Task: estimate the DFT-r2SCAN result for Zr5Nb [P-62m].
Answer: magnetic moment per formula unit 0.00 μB

Q: What does DFT-PBE give for Mg3Ir2Ga3 [P-6m2]?
A: The magnetic moment per formula unit is 0.00 μB.

Q: What does DFT-r2SCAN give for Li2PdAu2 [R-3m]?
A: The magnetic moment per formula unit is 0.00 μB.

Q: What does LAK give for ReMg₄N₄ [P4̄3m, No. 215]?
A: The magnetic moment per formula unit is 0.00 μB.

Q: What does DFT-r2SCAN give for Pt₂Co₃ [Fdd2, No. 43]?
A: The magnetic moment per formula unit is 6.89 μB.

Q: What does DFT-r2SCAN give for Ti₆MgN₈ [Fm3̄m, No. 225]?
A: The magnetic moment per formula unit is 0.00 μB.

Q: What does N12 give for CoIr₄ [R3̄m, No. 166]?
A: The magnetic moment per formula unit is 1.53 μB.

Q: What does vdW-DF3-opt2 give for Th2OsC2 [I4/mmm]?
A: The magnetic moment per formula unit is 0.00 μB.

Task: estimate the DFT-r2SCAN result for Sr23CaHf4O32 [Cmmm].
Answer: magnetic moment per formula unit 0.00 μB

Q: What does r2SCAN+rVV10 give for NiCoF₂Br₂ [Pm, No. 6] (remark: another spin order may be lower)?
A: The magnetic moment per formula unit is 5.00 μB.

Task: estimate the DFT-r2SCAN result for WCa₂SrO₆ [Pc, No. 7].
Answer: magnetic moment per formula unit 0.00 μB

Task: estimate the DFT-r2SCAN result for MoVNaO₆ [Pc, No. 7].
Answer: magnetic moment per formula unit 0.00 μB

Task: estimate the DFT-r2SCAN result for CuAl3O6 [R-3].
Answer: magnetic moment per formula unit 0.00 μB

Q: What does DFT-r2SCAN give for FeHf4S8 [C2/m]?
A: The magnetic moment per formula unit is 0.00 μB.

Task: estimate the revTPSS result for FeScBi₂O₆ [Cm, No. 8] (remark: another spin order may be lower).
Answer: magnetic moment per formula unit 5.0 μB

Q: What does PBEsol+D3(BJ) give for AgCeGe [P6₃mc, No. 186] (remark: other calculations of this phase find no net moment)?
A: The magnetic moment per formula unit is 0.97 μB.

Q: What does r2SCAN+U+rVV10 give for MnCsBr₂Cl [P4/mmm, No. 123]?
A: The magnetic moment per formula unit is 0.00 μB.

Task: estimate the DFT-r2SCAN result for cubic HfCs₂Br₆.
Answer: magnetic moment per formula unit 0.00 μB

Q: What does DFT-r2SCAN give for AlFe₆Nb₄Si [P3̄m1, No. 164]?
A: The magnetic moment per formula unit is 0.00 μB.

Q: What does DFT-r2SCAN give for ReCs₃O₅ [Cmcm, No. 63]?
A: The magnetic moment per formula unit is 0.00 μB.

Q: What does DFT-PBEsol give for MoMnCN [P6̄m2, No. 187] (remark: another spin order may be lower)?
A: The magnetic moment per formula unit is 1.70 μB.

Task: estimate the DFT-PBE result for Fe₂Cr₂₁C₆ [Fm3̄m, No. 225].
Answer: magnetic moment per formula unit 0.00 μB

Task: estimate the DFT-r2SCAN result for ScCaCF [Pnma, No. 62].
Answer: magnetic moment per formula unit 0.00 μB

Q: What does DFT-r2SCAN give for TaCuS₂ [P6₃/mmc, No. 194]?
A: The magnetic moment per formula unit is 0.00 μB.